crystal; space group; system; functional; remark; result
Cs2Pb3HgBr8; R3m; -; r2SCAN+rVV10; -; "distance between the nearest lead and bromine atoms 2.99 angstrom; distance between the nearest cesium and bromine atoms 3.44 angstrom; distance between the nearest mercury and bromine atoms 3.45 angstrom"
TiGeSi; Cmcm, #63; -; r2SCAN; -; "average volume of titanium atoms by Bader partitioning 10.2 Å3; average volume of germanium atoms by Bader partitioning 18.8 Å3; average volume of silicon atoms by Bader partitioning 16.4 Å3"
IrNbSi; F-43m, #216; -; PBE0+SOC; -; "computed lowest direct bandgap 2.288 eV; shear modulus (VRH average) 100.5 GPa; Young's modulus (Voigt–Reuss–Hill average) 262.7 GPa; elastic tensor component C11 331.3 GPa; elastic tensor component C12 175.3 GPa; elastic tensor component C44 119.0 GPa"
GaMg14Si; Amm2, #38; -; r2SCAN; -; formation enthalpy 0.02 eV atom⁻¹
ZnAuCuTi; F-43m, #216; -; r2SCAN; -; "PDOS(EF) of titanium 3d orbitals per eV per atom of Ti 1.16; PDOS(EF) of copper 3d orbitals per eV per atom of Cu 0.14; PDOS(EF) of gold 5d orbitals per eV per atom of Au 0.077; PDOS(EF) of zinc 3d orbitals per eV per atom of Zn 0.007"
α-HgS; -; Pd(Hg), on 1 of 12 sublattice sites; PET-OMat-S (machine-learned potential); doubtful: it includes the strain energy of another functional's geometry; ΔE_sub 0.73 eV
Ag3NaO2; Ibam, #72; -; r2SCAN; -; "zz component of the Na electric-field-gradient tensor in its principal axis system -0.63 ×10²¹ V/m²; EFG asymmetry parameter η at the Na site 0.24; abs(CQ) for Na 1.59 MHz; highest Na NQR frequency 0.801 MHz; zz component of the O electric-field-gradient tensor in its principal axis system 3.28 ×10²¹ V/m²; EFG asymmetry parameter η at the O site 0.96"
Pd15Fe4V; P4/mmm, #123; -; r2SCAN; -; N(EF) 0.52 per eV per atom
Sr2(CN2)Cl2; C2/m; -; r2SCAN; -; "root-mean-square displacement of strontium atoms along a at 298 K 0.103 angstrom; √⟨u_b²⟩ of Sr at 298 K 0.104 angstrom; r.m.s. amplitude of thermal vibration of Sr along the c-axis at T = 298 K 0.105 angstrom; root-mean-square displacement of carbon atoms along a at 298 K 0.091 angstrom; √⟨u_b²⟩ of C at 298 K 0.103 angstrom; r.m.s. amplitude of thermal vibration of C along the c-axis at T = 298 K 0.103 angstrom"
C26H36NiO4P2; P-1; -; r2SCAN+rVV10; -; "hole effective mass mh* at 14° to the [1−1−1] axis 8.1 m0; hole effective mass mh* at 8° to the [1−11] axis 16 m0; hole effective mass mh* at 16° to the [110] axis 48 m0"
HgCa2Br6; C2/m, #12; Br(i)[0], 27-atom simulation cell; HSE06+D3(BJ); doubtful: a missing or small moment may come from starting with too little spin, or none; "computed max. energy gap near EF 1.312 eV; computed energy gap between occupied and unoccupied states 0.000 eV"
Zn4Se3S; P-43m, #215; hole carriers; HSE06+SOC; -; "peak thermoelectric power factor per relaxation time at 300 K for a thermopower magnitude of 100 μV/K or more 7.1 ×10¹⁰ W/(m K² s); peak thermoelectric power factor per relaxation time at 600 K for a thermopower magnitude of 100 μV/K or more 27 ×10¹⁰ W/(m K² s)"
C14H10IN; Cc; -; r2SCAN+rVV10; -; "electron density-of-states effective mass 6.8 m0; conduction-band effective DOS at 300 K 4.5e+20 cm⁻³; E_CB2 − E_CB1 0.00 eV; mh* 7.4 m0; mh* (DOS) 9.5 m0; effective DOS Nv (T = 300 K) 7.3e+20 cm⁻³"
InZn6Ca2; P-3m1, #164; -; r2SCAN; -; "abs(CQ) for Zn 5.57 MHz; highest Zn NQR frequency 1.66 MHz; zz component of the In electric-field-gradient tensor in its principal axis system 4.30 ×10²¹ V/m²; EFG asymmetry parameter η at the In site 0.00; abs(CQ) for In 80.3 MHz; highest In NQR frequency 13.4 MHz"
WMoSe3S; P3m1; at 600 K; r2SCAN+rVV10; -; "frequency at which the normalised accumulated lattice thermal conductivity for 100 nm crystallites reaches 50% 90 1/cm; frequency at which the normalised accumulated lattice thermal conductivity for 100 nm crystallites reaches 90% 138 1/cm"
a-Sb44S56; -; -; r2SCAN; a learned potential made the glass; static dielectric constant ε0 20.392